{"formula": "α-GeTe", "sg": "R3m", "xc": "r2SCAN", "unit cell volume (hexagonal axes) [Å³]": 167.3, "number of formula units Z": 3, "volume per atom [Å³]": 27.88}
{"formula": "In4ZrTe4", "sg": "P-1", "xc": "r2SCAN", "conventional cell volume (Z = 1) [Å³]": 294.1}
{"formula": "Al4Ga3PtSr2", "sg": "P-4m2", "xc": "r2SCAN", "unit-cell volume [Å³]": 206.2, "number of atoms in the cell": 10, "volume per atom [Å³]": 20.62}
{"formula": "ScAcAgKSe4", "sg": "P2/m", "xc": "HSE06", "volume of the unit cell (Z = 1) [Å³]": 220.8, "volume per atom [Å³]": 27.60}
{"formula": "Sr2BaO3", "sg": "P-3m1", "xc": "r2SCAN", "volume of the conventional unit cell [Å³]": 110.9, "number of formula units Z": 1}
{"formula": "WBi14O24", "sg": "P1", "xc": "r2SCANh", "cell volume [Å³]": 666.1, "number of formula units Z": 1}
{"formula": "1T-TiS2", "sg": "P-3m1", "xc": "PBE", "unit cell volume (Z = 1) [Å³]": 66.27}
{"formula": "CoCrN2", "sg": "P63mc", "xc": "r2SCAN", "cell volume [Å³]": 67.12, "number of formula units Z": 2, "volume per atom [Å³]": 8.390}
{"formula": "SiTe2", "sg": "P6_3/mmc", "xc": "LDA", "unit cell volume (Z = 2) [Å³]": 155.0}
{"formula": "Ti6Ga5O16", "sg": "R-3m", "xc": "r2SCAN", "volume of the conventional unit cell (hexagonal axes, Z = 3) [Å³]": 1004}
{"formula": "MoV2O8", "sg": "Cmm2", "xc": "PBEsol", "volume of the conventional unit cell [Å³]": 284.5, "number of atoms in the cell": 22, "volume per atom [Å³]": 12.93}
{"formula": "Pd8Hf", "sg": "I4/mmm", "xc": "LDA", "cell volume V [Å³]": 262.7, "number of atoms in the cell": 18, "volume per atom [Å³]": 14.59}
{"formula": "ordered Sn0.25Ge0.75O2", "sg": "P2/m", "xc": "PBE", "cell volume V (12 atoms) [Å³]": 125.1}
{"formula": "ZnCu2CrN", "sg": "P4/mmm", "xc": "AM05", "unit cell volume [Å³]": 56.11, "number of atoms in the cell": 5, "volume per atom [Å³]": 11.22}
{"formula": "ordered W0.5Mo0.5C", "sg": "P-6m2", "xc": "r2SCAN", "unit-cell volume (4 atoms) [Å³]": 41.52}
{"formula": "AuBaGe3", "sg": "I4mm", "xc": "vdW-DF-C09", "cell volume [Å³]": 226.8, "number of atoms in the cell": 10, "volume per atom [Å³]": 22.68}
{"formula": "UCr2Li3S6", "sg": "C2/m", "xc": "r2SCAN", "conventional cell volume [Å³]": 423.8, "number of formula units Z": 2}
{"formula": "Cd3ZnSe3Te", "sg": "Cm", "xc": "HSE06", "unit cell volume [Å³]": 463.4, "number of atoms in the cell": 16, "volume per atom [Å³]": 28.96}
{"formula": "V2Pb3O9", "sg": "P2_1/m", "xc": "r2SCAN+U", "unit cell volume (28 atoms) [Å³]": 425.3}
{"formula": "SiC", "sg": "P3m1", "xc": "r2SCAN", "volume of the conventional unit cell (10 atoms) [Å³]": 103.3, "volume per atom [Å³]": 10.33}
{"formula": "AlNaSe2", "sg": "I-42d", "xc": "B1WC", "cell volume (Z = 4) [Å³]": 409.4}
{"formula": "Zn3Pb3S4Te2", "sg": "P3m1", "xc": "BEEF-vdW", "conventional cell volume (12 atoms) [Å³]": 362.5}
{"formula": "ZnK2Te2", "sg": "Ibam", "xc": "r2SCAN+rVV10", "cell volume V (20 atoms) [Å³]": 694.4}
{"formula": "fluorite-type NiSi2", "xc": "PET-MAD-S 1.6 (machine-learned potential)", "unit-cell volume [Å³]": 154.8, "number of formula units Z": 4}
{"formula": "Al3ZnIr4", "sg": "Pmmm", "xc": "r2SCAN", "cell volume (Z = 1) [Å³]": 107.3, "volume per atom [Å³]": 13.41}
{"formula": "ordered AgAl0.5In0.5Se2", "sg": "C2", "xc": "PET-OMat-S (machine-learned potential)", "unit-cell volume (16 atoms) [Å³]": 433.6}
{"formula": "BaSrPdGa", "sg": "R3m", "xc": "PBEsol", "unit cell volume (hexagonal axes, 12 atoms) [Å³]": 416.5}
{"formula": "Ir2Mo", "sg": "Cmcm", "xc": "PBEsol", "unit cell volume (Z = 4) [Å³]": 171.9}
{"formula": "Rh3Ru5", "sg": "Amm2", "xc": "PBEsol", "cell volume [Å³]": 214.0, "number of formula units Z": 2}
{"formula": "Al2Zn11Mg10Si21P44", "sg": "C2", "xc": "LAK", "volume of the conventional unit cell (352 atoms) [Å³]": 7128}
{"formula": "ZnBaSeTe", "sg": "R3m", "xc": "MACE-MPA-0 (machine-learned potential)", "unit cell volume (hexagonal axes) [Å³]": 369.1, "number of atoms in the cell": 12}
{"formula": "Sn2Pt3Rh3", "sg": "Pmmm", "xc": "r2SCAN", "unit cell volume [Å³]": 125.2, "number of formula units Z": 1}